First-principles data

- BiMgCdInO6 in R3: derived from HSE06 and from an estimate of the branch point (r²SCAN) shifted charge neutrality level (CNL) relative to the CBM 1.240 eV